DFT results

Task: estimate the LC-ωPBE result for Sc₂GeTe₄ in C2/m.
Answer: calculated band gap 4.43 eV

Task: estimate the HSE06 hybrid DFT result for AgCoF₆ in P1̄.
Answer: calculated band gap 2.23 eV